DFT results

Compound & Space group & Theory & Result \\
\hline
K2MnF4 & I4/mmm & DFT-PBEsol & unit cell volume 228.6 Å³; number of formula units Z 2 \\
Co3 Y1 Zn2 & P6/mmm, No. 191 & DFT-PBE & unit cell volume 89.10 Å³; number of atoms in the cell 6 \\
Cd1 I1 Li1 Se1 & R3m, No. 160 & DFT-r2SCAN & unit cell volume (hexagonal axes) 364.4 Å³; number of formula units Z 3 \\
BaCaZr2O6 & Imm2 & rigid-ion Morse (force field) & unit cell volume 280.7 Å³; number of formula units Z 2 \\
Lu1 S2 Sc5 Se3 Si1 & Cm, No. 8 & DFT-PBEsol & unit cell volume 461.9 Å³; number of formula units Z 2 \\
K1 O1 S1 Y1 & P2/m, No. 10 & DFT-PBEsol & unit cell volume (Z = 2) 172.4 Å³; volume per atom 21.55 Å³ \\
Al3 Co1 Cu3 & Imm2, No. 44 & MACE-MPA-0 (machine-learned potential) & unit cell volume 179.0 Å³; number of atoms in the cell 14; volume per atom 12.79 Å³ \\
BaMg12Au6 & R-3m & DFT-r2SCAN & unit cell volume (hexagonal axes) 1277 Å³; number of formula units Z 3 \\
Mg1 Sc2 Te6 W1 & P1, No. 1 & r2SCAN+rVV10 & unit cell volume (Z = 8) 2302 Å³ \\
B3 N2 P1 & Cm, No. 8 & DFT-PBE & unit cell volume 122.6 Å³; number of atoms in the cell 12; volume per atom 10.22 Å³ \\
Nb1 Ru1 Zn2 & P4/mmm, No. 123 & PET-MAD-S 1.6 (machine-learned potential) & unit cell volume 58.99 Å³; number of atoms in the cell 4 \\
Ca1 Ge1 Ni1 & P21/c, No. 14 & DFT-r2SCAN & unit cell volume (Z = 4) 230.6 Å³ \\